Simulation summary

- orthorhombic BFeSi (Cmcm): r2SCAN, quasi-harmonic to first order, at constant pressure, with the electrons' part, if any r2SCAN-calculated heat capacity Cp at room temperature 60.3 J/(mol K)
- (010)-oriented monoclinic MoTa₃ surface (P2₁/m), 9.2 Å thick film: PBEsol+DMFT electronic specific heat coefficient 8.560 mJ/(mol K²)
- AlNiP (P63/mmc): PBEsol+DMFT electronic specific heat coefficient 3.072 mJ/(mol K²)
- rhombohedral Ag₈Ca₃Mg (R3m): r2SCAN meta-GGA distance to the convex hull 34 meV/atom, cohesive energy 2.80 eV atom⁻¹, N(E_F) 0.43 per eV per atom, band-structure Sommerfeld coefficient γ_band 12.2 mJ/(mol K²), ρ_calc 6.55 g cm⁻³
- orthorhombic IrRh₅V₂ (Amm2): r2SCAN meta-GGA distance to the convex hull 0.0 meV/atom, cohesive energy 5.91 eV atom⁻¹, N(E_F) 0.53 per eV per atom, band-structure Sommerfeld coefficient γ_band 10.00 mJ/(mol K²), ρ_calc 12.46 g cm⁻³, spin-orbit-corrected formation energy per atom -0.450 eV atom⁻¹
- cubic O₄Rh₂Zn (Fd-3m): r2SCAN, quasi-harmonic to first order, at constant pressure, with the electrons' part, if any r2SCAN-calculated heat capacity Cp at room temperature 130.9 J/(mol K)
- cubic Ca₆Mg₂N (Fm-3m): DFT (PBEsol) lowest Γ-point phonon frequency excluding acoustic modes (imaginary reported as negative) 50.68 cm^-1, orientation-averaged linear thermal expansion coefficient α_L(300 K) 17.23 10⁻⁶/K, Grüneisen parameter at room temperature 1.092, constant-pressure heat capacity (Cp) at room temperature 220.77 J/(mol K), entropy S at T = 298.15 K 311.40 J/(mol K)
- monoclinic NaO₂Sb (C2/c): r2SCAN meta-GGA heat capacity at constant volume (50 K) 24.8 J/(mol K), heat capacity at constant volume (100 K) 46.8 J/(mol K), heat capacity at constant volume (200 K) 71.6 J/(mol K), heat capacity at constant volume (298 K) 83.6 J/(mol K), heat capacity at constant volume (600 K) 94.8 J/(mol K), heat capacity at constant volume (1000 K) 98.0 J/(mol K)
- tetragonal ordered Hg₀.₅Zn₀.₅Te (P-4m2): r2SCAN+rVV10, quasi-harmonic to first order, at constant pressure, with the electrons' part, if any r2SCAN-calculated heat capacity Cp at room temperature 48.8 J/(mol K)
- orthorhombic O₄VZn₂ (Imma): r2SCAN+U heat capacity at constant volume (50 K) 18.9 J/(mol K), heat capacity at constant volume (100 K) 54.6 J/(mol K), heat capacity at constant volume (200 K) 108.5 J/(mol K), heat capacity at constant volume (298 K) 135.8 J/(mol K), heat capacity at constant volume (600 K) 163.1 J/(mol K), heat capacity at constant volume (1000 K) 170.1 J/(mol K)
- orthorhombic Al₂GaGeRhSc₃Sn (Ima2): PBEsol+DMFT electronic specific heat coefficient 7.263 mJ/(mol K²)
- orthorhombic CaCuLaSi₃ (Fmmm): r2SCAN meta-GGA distance to the convex hull 27 meV/atom, cohesive energy 4.65 eV atom⁻¹, N(E_F) 0.42 per eV per atom, band-structure Sommerfeld coefficient γ_band 6.00 mJ/(mol K²), ρ_calc 4.32 g cm⁻³